First-principles data

Calculations on amorphous titanium-calcium-lanthanum-tungsten (58 at.% Ti, 24 at.% Ca, 12 at.% La and 6 at.% W) with r2SCAN (remark: a learned potential made the glass; the alloy has partly unmixed; this method failed its lab check) yield a thermal conductivity at 600 K of 7.82 W/(m K).